Computed values

According to DFT (r2SCAN), Ru2ZrSn (space group Fm-3m) (remark: without LO-TO splitting) has a top optical phonon of 214 cm-1. At the PET-OMat-S+D3(BJ) (machine-learned potential) level, CaMg<sub>2</sub>NAs (space group P4/mmm, tetragonal) shows a lowest optical phonon at the zone centre (negative if imaginary) of -47.90 cm⁻¹. At the DFT (r2SCAN) level, Co<sub>4</sub>HfNbSi<sub>4</sub> (space group Cmmm, orthorhombic) (uniaxial [100] strain of +0.8%) shows a longest distance from Si to its first shell of neighbours of 2.326 Å and a mean transverse strain of -0.174 %. At the DFT (r2SCAN) level, Ba5MgIn4 (space group P4/mmm) shows a resistivity times mean free path along worst axis of 46.5 ×10⁻¹⁶ Ω m². According to WC, HfZrSi<sub>2</sub>Se<sub>8</sub> (space group I-4, tetragonal) (remark: doubtful: it includes the strain energy of another functional's geometry) has an energy of mixing from ZrSiSe4 and HfSiSe4 in the I41/a structure of 0.446 meV/atom. At the HSE06 with spin–orbit coupling level, the In<sub>x</sub>Al<sub>1−x</sub>P (x = 0.875)/In<sub>0.875</sub>Ga<sub>0.125</sub>As<sub>0.3125</sub>P<sub>0.6875</sub> heterojunction, pseudomorphic on InP(110) shows an electron barrier from the first layer into the second of -0.253 eV, a hole barrier from the first layer into the second of -0.216 eV, a computed first layer's gap of 1.537 eV and a computed second layer's gap of 1.068 eV. At the r²SCAN+U level, the (01-11) facet of Cu<sub>2</sub>GaCrO<sub>4</sub> (space group P-3m1, trigonal) (outermost layer a half layer of Cr, subsurface O) shows a moment within spheres of topmost atoms (Cr) of 2.21 μB. According to r²SCAN+D3(BJ)-ATM+SOC, PtCu<sub>3</sub> (space group Cmmm, orthorhombic) has a volume of 12.5 Å³/atom. According to r²SCAN+rVV10, C30H30HgN4 (space group P-1) has a volume of 9.1 Å³/atom. At the DFT (r2SCAN) level, Ni<sub>4</sub>Pd<sub>5</sub>Cu (space group P4/mmm, tetragonal) shows a volume of 13.0 Å³/atom. At the DFT (r2SCAN) level, BaZn<sub>3</sub>Sn<sub>4</sub>O<sub>12</sub> (space group Im-3, cubic) shows a field gradient's asymmetry (Sn) of 0.00, a field gradient Vzz (O) of -7.92 ×10²¹ V/m², a field gradient's asymmetry (O) of 0.93, a quadrupole coupling size (O) of 4.90 MHz and a highest NQR line (O) of 1.31 MHz. At the r²SCAN+rVV10 level, Cm ScAl3N4(010) [wurtzite (11-20)] on Fd-3m Ge(110) shows a work of separation of 1.72 J/m², a shortest distance across of 1.91 Å and an interface dipole of -1.67 eV.